{"compound": "tetragonal lithium manganese antimonide LiMnSb", "space_group": "P4/nmm", "method": "r²SCANh", "unit cell volume [Å³]": 130.0, "number of atoms in the cell": 6}
{"compound": "ZrTiPd", "space_group": "P4/nmm", "method": "PET-OMat-S (machine-learned potential)", "remark": "doubtful: it relaxed to a cell whose proportions differ from the given one's by over 8%", "unit cell volume (Z = 2) [Å³]": 109.1, "volume per atom [Å³]": 18.18}